{"formula": "Ag2Nb2VO7F3", "sg": "P21", "xc": "r2SCAN meta-GGA", "unit cell volume [Å³]": 369.6, "number of formula units Z": 2}
{"formula": "ScSb3Se4Te2", "sg": "R3m, #160", "xc": "PET-OMat-S+D3(BJ) (machine-learned potential)", "unit cell volume (hexagonal axes) [Å³]": 822.6, "number of formula units Z": 3}
{"formula": "Al2Ti7O15", "sg": "C2/m, #12", "xc": "r2SCAN meta-GGA", "unit cell volume (48 atoms) [Å³]": 500.6, "volume per atom [Å³]": 10.43}
{"formula": "Sc6AlGaN2", "sg": "Fm-3m", "xc": "r2SCAN meta-GGA", "unit cell volume [Å³]": 675.2, "number of formula units Z": 4, "volume per atom [Å³]": 16.88}
{"formula": "Co2Ni7", "sg": "P-31m, #162", "xc": "DFT (PBEsol)", "unit cell volume [Å³]": 93.50, "number of formula units Z": 1}
{"formula": "InTa3B8", "sg": "P6/mmm, #191", "xc": "BLYP", "unit cell volume [Å³]": 135.1, "number of formula units Z": 1}
{"formula": "K2CuCl4", "sg": "P4/mmm, #123", "xc": "PET-OMat-S+D3(BJ) (machine-learned potential)", "remark": "not the ground state", "unit cell volume [Å³]": 198.6, "number of atoms in the cell": 7, "volume per atom [Å³]": 28.37}
{"formula": "AgIn8GaAl6O24", "sg": "Amm2, #38", "xc": "r²SCANh", "unit cell volume (80 atoms) [Å³]": 886.4}
{"formula": "graphite (carbon)", "sg": "P63/mmc, #194", "xc": "DFT-LDA", "unit cell volume (4 atoms) [Å³]": 34.30}
{"formula": "Ga2Al2B3As7", "sg": "I-4m2, #119", "xc": "DFT (PBEsol)", "unit cell volume (Z = 2) [Å³]": 520.5, "volume per atom [Å³]": 18.59}
{"formula": "AgIn2AsS2", "sg": "I-4m2", "xc": "r2SCAN meta-GGA", "unit cell volume (12 atoms) [Å³]": 310.8}
{"formula": "Ca3WO6 (tricalcium tungstate)", "sg": "P21/c, #14", "xc": "HSEsol+SOC", "unit cell volume (Z = 2) [Å³]": 250.4, "volume per atom [Å³]": 12.52}
{"formula": "Li4MoFe3P4", "sg": "Amm2, #38", "xc": "DFT (PBE)", "unit cell volume (24 atoms) [Å³]": 338.5, "volume per atom [Å³]": 14.11}
{"formula": "TiNb", "sg": "Pmm2, #25", "xc": "BEEF-vdW", "unit cell volume (Z = 4) [Å³]": 140.9, "volume per atom [Å³]": 17.61}
{"formula": "CdInGaSiO6", "sg": "R3, #146", "xc": "WC", "unit cell volume (hexagonal axes, Z = 3) [Å³]": 324.5}
{"formula": "Pt3TeSe5", "sg": "P3m1, #156", "xc": "optB88-vdW", "unit cell volume [Å³]": 203.2, "number of formula units Z": 1}
{"formula": "Sr3InO", "sg": "Pm-3m", "xc": "BEEF-vdW", "unit cell volume [Å³]": 145.8, "number of atoms in the cell": 5, "volume per atom [Å³]": 29.16}
{"formula": "MgZr2Cu", "sg": "P4mm, #99", "xc": "WC", "unit cell volume (4 atoms) [Å³]": 77.15}
{"formula": "1T-Sc2CCl2", "sg": "P-3m1", "xc": "r²SCAN+D4", "unit cell volume [Å³]": 90.85, "number of formula units Z": 1}
{"formula": "La2Ni3Ga", "sg": "P-6m2, #187", "xc": "DFT (PBEsol)", "unit cell volume (Z = 1) [Å³]": 117.2}
{"formula": "Ti3MoSi4", "sg": "Pmmm, #47", "xc": "MACE-MPA-0 (machine-learned potential)", "unit cell volume (8 atoms) [Å³]": 115.9}
{"formula": "Na2BiSbS4", "sg": "P-1, #2", "xc": "r2SCAN meta-GGA", "unit cell volume (16 atoms) [Å³]": 381.6, "volume per atom [Å³]": 23.85}
{"formula": "LaYNi4Si4", "sg": "Cmmm", "xc": "PET-OMat-S (machine-learned potential)", "unit cell volume [Å³]": 312.9, "number of formula units Z": 2}
{"formula": "Y6NiPt3Ag6", "sg": "P-6, #174", "xc": "SevenNet-0 (machine-learned potential)", "unit cell volume [Å³]": 352.0, "number of atoms in the cell": 16}